Compound & Space group & Theory & Remark & Result \\
\hline
TaPd$_6$Zn & P4/mmm, tetragonal & MS-B86bl & - & unit cell volume (8 atoms) 117.9 Å³ \\
ordered Mo$_{0.5}$W$_{0.5}$O$_2$ & P$\bar{4}$2$_1$m, tetragonal & r2SCAN meta-GGA & - & conventional cell volume (12 atoms) 133.2 Å³ \\
K$_2$GaBO$_4$ & F$\bar{4}$3m, cubic & MS2 & - & cell volume 428.7 Å³; number of atoms in the cell 32; volume per atom 13.40 Å³ \\
SrPtAl$_2$Si & I4mm, tetragonal & optB88-vdW & - & unit cell volume 198.9 Å³; number of formula units Z 2 \\
C$_3$Br$_5$AuClN & P2$_1$/m, monoclinic & PET-OMAD-S+D3(BJ) (machine-learned potential) & doubtful: the cell's symmetry or starting geometry may have kept it from a lower structure & unit cell volume (Z = 2) 502.2 Å³ \\
Mn$_3$Ir & P6$_3$/mmc, hexagonal & RPBE & - & volume of the unit cell 94.68 Å³; number of atoms in the cell 8; volume per atom 11.84 Å³ \\
NiCu2Zn & Fm-3m & LAK & - & cell volume (Z = 4) 196.4 Å³ \\
LaYInZn & F$\bar{4}$3m, cubic & AM05 & - & unit cell volume 414.6 Å³; number of atoms in the cell 16 \\
Mn2SbI & P4mm & r²SCAN+rVV10 & - & cell volume 117.3 Å³; number of atoms in the cell 4 \\
In$_2$Au$_2$Sn$_3$ & I4/mmm, tetragonal & r2SCAN meta-GGA & - & volume of the unit cell (Z = 2) 331.4 Å³; volume per atom 23.67 Å³ \\
Ti$_2$V$_4$Zn$_3$N$_3$ & C2/c, monoclinic & r2SCAN meta-GGA & - & unit cell volume 567.8 Å³; number of atoms in the cell 48 \\
Mn4FeGa & Amm2 & r2SCAN meta-GGA & - & cell volume V 161.2 Å³; number of atoms in the cell 12 \\
Sr$_2$Ca$_2$Bi$_2$S & I4/mmm, tetragonal & PET-MAD-S 1.6 (machine-learned potential) & - & cell volume V 481.8 Å³; number of formula units Z 2 \\
Mg4ZnCd3S8 & P1 & GGA-PBEsol & - & cell volume V 366.5 Å³; number of formula units Z 1 \\
Ta$_3$Ru$_3$Cu$_4$ & P3m1, trigonal & GGA-PBEsol & - & cell volume (10 atoms) 141.7 Å³ \\
cubic CdS & F$\bar{4}$3m, cubic & GGA-PBEsol & - & unit cell volume (8 atoms) 198.4 Å³ \\
ZrAg$_2$In$_4$ & P4/mmm, tetragonal & r2SCAN meta-GGA & - & cell volume V (7 atoms) 154.1 Å³ \\
Li$_2$ReMoO$_6$ & R$\bar{3}$, rhombohedral & MACE-MPA-0 (machine-learned potential) & - & cell volume V (hexagonal axes) 329.9 Å³; number of formula units Z 3 \\
Cs4RbH5 & R-3m & r²SCAN+rVV10 & - & cell volume V (hexagonal axes) 902.1 Å³; number of formula units Z 3 \\
Cd$_4$HgZnTe$_6$ & P3m1, trigonal & SG4 & - & volume of the conventional unit cell (12 atoms) 398.7 Å³ \\
Sr7CaNi2S12 & R32 & r2SCAN meta-GGA & - & unit cell volume (hexagonal axes, 66 atoms) 1543 Å³ \\
Co & Fm-3m & revPBE & - & conventional cell volume 44.64 Å³; number of atoms in the cell 4 \\
chalcopyrite ZnGeAs$_2$ & - & GGA-PBEsol & - & volume of the unit cell (Z = 4) 357.7 Å³ \\
BaCoTaO$_5$ & C2/c, monoclinic & MACE-MPA-0 (machine-learned potential) & - & unit-cell volume (32 atoms) 481.3 Å³ \\